Computed values

At the BEEF-vdW level, TaMoReSe6 (Cm) shows a unit cell volume (18 atoms) of 409.3 Å³. At the r2SCAN+rVV10 level, Zn2GaSbN4 (I-4m2) shows a volume of the conventional unit cell of 165.6 Å³ and a number of atoms in the cell of 16. At the PBEsol level, NdOBr (Cmme, no. 67) shows a cell volume of 236.6 Å³ and a number of atoms in the cell of 12. According to HSE06, Rb3Au2I (Immm) has a unit-cell volume of 573.8 Å³ and a number of atoms in the cell of 12. According to HISS, Sc2IrCu (Fm-3m, no. 225) has a cell volume V (Z = 4) of 268.3 Å³. At the rev-vdW-DF2 level, GaSb3S3Te3 (Pm, no. 6) shows a unit cell volume of 275.2 Å³ and a number of atoms in the cell of 10. According to PET-MAD-S 1.6 (machine-learned potential), In2NSb (Cm, no. 8) has a unit-cell volume (Z = 4) of 374.4 Å³. According to r2SCAN, Fe4Co (P-3m1, no. 164) has a conventional cell volume (Z = 2) of 98.77 Å³ and a volume per atom of 9.877 Å³. According to optPBE-vdW, ordered Cd0.2Hg0.8Se (I-4m2, no. 119) has a conventional cell volume of 621.6 Å³ and a number of atoms in the cell of 20. At the PBEsol level, FeB-type LaSi shows a conventional cell volume (Z = 4) of 198.0 Å³. At the r2SCAN level, InAl3BAs5 (R3m, no. 160) shows a volume of the conventional unit cell (hexagonal axes) of 665.8 Å³, a number of atoms in the cell of 30 and a volume per atom of 22.19 Å³. At the r2SCAN level, TaWC2 (P63/mmc, no. 194) shows a volume of the conventional unit cell (Z = 2) of 85.44 Å³ and a volume per atom of 10.68 Å³.